Task: estimate the the study of a defect in HSE06 (on r2SCAN's structures) result for F on O's site in YMgAlGeO6 [P21/c].
Answer: E$_A$ − E$_{VBM}$ of the defect (HSE06) 4.60 eV, HSE06 energy separation between the deepest defect level and the nearest band edge 0.94 eV and dopant donor ionisation energy from the conduction-band edge calculated with HSE06 0.94 eV